compound, space group, functional, logarithmic derivative of the magnetic moment with respect to volume, modulus of hydrostatic compression [GPa]
Ir2La7Te2, No. 44, r²SCAN, 7.12, 46.3
Fe3PtRh2, No. 123, r²SCAN, 0.48, 212
MnNb3, No. 71, r²SCAN, 2.29, 125
La2O6RhZn, No. 148, r²SCAN, 0.13, 168
B6Co22Sb, No. 225, r²SCAN, 0.76, 234
CoY3, No. 62, r²SCAN, 5.81, 43.6
FeNi3Al4, P4/mmm, r²SCAN, 1.85, 155
LaSr2Zn, No. 99, r²SCAN, -0.22, 20.9